Formula & Symmetry & Theory & Result \\
\hline
Th2OsAg & P2_1/m & r²SCAN & per-atom electron population of the occupied Ag(4d) states 9.6; occupied Ag 4d band centre relative to EF -5.67 eV \\
K2BaRuO4 & I-4m2 & r²SCAN & per-atom electron population of the occupied O(2p) states 5.0; mean energy of the filled oxygen 2p states measured from the valence band edge -2.77 eV \\
TlNF & P2_1/c & r2SCAN+rVV10 & per-atom electron population of the occupied Tl(6s) states 1.7; mean energy of the filled thallium 6s states measured from the valence band edge -2.24 eV; per-atom electron population of the occupied Tl(6p) states 0.6; mean energy of the filled thallium 6p states measured from the valence band edge -2.45 eV; per-atom electron population of the occupied N(2p) states 3.0; mean energy of the filled nitrogen 2p states measured from the valence band edge -5.92 eV \\
TbAl2Ge2 & P-3m1 & r²SCAN & per-atom electron population of the occupied Ge(4p) states 3.2; occupied Ge 4p band centre relative to EF -3.70 eV \\
La6AuSe5 & C2/m & r2SCAN+rVV10 & per-atom electron population of the occupied Se(4p) states 4.4; occupied Se 4p band centre relative to EF -4.26 eV \\
Ba8Pd2As & P-1 & r2SCAN+rVV10 & per-atom electron population of the occupied As(4p) states 5.0; occupied As 4p band centre relative to EF -2.23 eV \\
C12H12CuN2O8 & P-1 & r2SCAN+rVV10 & per-atom electron population of the occupied C(2p) states 2.4; mean energy of the filled carbon 2p states measured from the valence band edge -5.61 eV; per-atom electron population of the occupied O(2p) states 4.8; mean energy of the filled oxygen 2p states measured from the valence band edge -4.42 eV \\
IrPtZnGa & Pmmm & r²SCAN & per-atom electron population of the occupied Ga(4s) states 1.2; occupied Ga 4s band centre relative to EF -8.08 eV; per-atom electron population of the occupied Ga(4p) states 2.4; occupied Ga 4p band centre relative to EF -5.05 eV \\
Ca4LaSe5 & I4/mmm & r2SCAN+rVV10 & per-atom electron population of the occupied La(5d) states 2.2; per-atom electron population of the occupied La(4f) states 0.2; occupied La 4f band centre relative to EF -3.17 eV; per-atom electron population of the occupied Se(4p) states 5.2; occupied Se 4p band centre relative to EF -4.15 eV \\
Cr2IrTe6 & C2/m & r2SCAN+rVV10 & per-atom electron population of the occupied Cr(3d) states 4.9; occupied Cr 3d band centre relative to EF -1.91 eV; per-atom electron population of the occupied Ir(5d) states 8.1; occupied Ir 5d band centre relative to EF -2.79 eV; per-atom electron population of the occupied Te(5s) states 1.8; occupied Te 5s band centre relative to EF -11.20 eV \\
TiMnPtGa & F-43m & r²SCAN & per-atom electron population of the occupied Ga(4s) states 1.2; occupied Ga 4s band centre relative to EF -7.89 eV; per-atom electron population of the occupied Ga(4p) states 2.8; occupied Ga 4p band centre relative to EF -3.98 eV \\
Pd4Cu3Ga2 & P-3m1 & r²SCAN & per-atom electron population of the occupied Pd(4d) states 9.4; occupied Pd 4d band centre relative to EF -3.45 eV; per-atom electron population of the occupied Cu(3d) states 9.8; occupied Cu 3d band centre relative to EF -2.72 eV; per-atom electron population of the occupied Ga(4s) states 1.2; occupied Ga 4s band centre relative to EF -7.31 eV \\
Sc2AuSe & R-3m & r²SCAN & per-atom electron population of the occupied Sc(3d) states 1.9; occupied Sc 3d band centre relative to EF -2.49 eV; per-atom electron population of the occupied Au(5d) states 9.6; occupied Au 5d band centre relative to EF -5.12 eV; per-atom electron population of the occupied Se(4p) states 4.8; occupied Se 4p band centre relative to EF -4.58 eV \\
Cm(OH)3 & P63/m & r²SCAN & occupation number n_6d per Cm atom 1.1; center of gravity of occupied Cm 6d states relative to the valence band edge Ev -3.49 eV; occupation number n_5f per Cm atom 7.1; center of gravity of occupied Cm 5f states relative to the valence band edge Ev -0.49 eV; per-atom electron population of the occupied O(2p) states 4.9; mean energy of the filled oxygen 2p states measured from the valence band edge -3.15 eV \\
Cs5TlF6 & C2/m & r²SCAN & per-atom electron population of the occupied F(2p) states 5.8; mean energy of the filled fluorine 2p states measured from the valence band edge -1.31 eV \\
CuMn3Sn2S8 & R3m & r²SCAN & per-atom electron population of the occupied Sn(5p) states 1.9; per-atom electron population of the occupied S(3p) states 4.8; occupied S 3p band centre relative to EF -3.67 eV \\